crystal, space group, method, result
Ga₃AlSiO₈, "Cm, No. 8", PBEsol, G_Hill 90.49 GPa; Young's modulus (Voigt–Reuss–Hill average) 231.9 GPa; frequency of the highest optical mode at Γ in the computed cell 853.6 1/cm; formation energy referenced to the C2/m phases of Al₄SiO₈ and Ga₄SiO₈ -4.847 meV atom⁻¹; ν_H 0.281; polycrystalline P-wave velocity 7.790 km/s
PuCe₄O₁₀, "I4/mmm, No. 139", r²SCAN+U, "unsigned on-site spin magnetic moment (Pu, w/ SOC) 3.46 μ_B"
ordered Mg₁.₅Zn₁.₅Au, "Cmcm, No. 63", r2SCAN, formation energy -0.31 eV per atom
Ca₂BrClF₂, "P4mm, No. 99", r²SCAN+rVV10, E(VB) − E(VB−1) 0.00 eV
PuCuCl₆, "C2/m, No. 12", r²SCAN+U+rVV10, formation energy -1.52 eV per atom
HfTaSnSe6, P3m1, r²SCAN+D3(BJ), average volume per atom 24.5 Å3/atom
BaNb2O6, C2/m, PBEsol, lowest zone-centre optic mode frequency (negative when imaginary) 84.74 1/cm; ε_∞ (isotropic average) 4.234; direction-averaged n(0) 2.058
Mg2CdHgZnTe5, Cm, PBEsol, average volume per atom 32.6 Å3/atom